1. hexagonal GaS(0001) on top of hexagonal InN(0001)A: r2SCAN+rVV10 with HSE06 band edges valence offset (film less substrate) -0.02 eV, conduction offset (film less substrate) 1.57 eV